Within r²SCAN, Si$_4$GeSn$_3$ (space group R3m) is found to have a unit-cell volume (hexagonal axes) of 613.6 Å³ and a number of atoms in the cell of 24.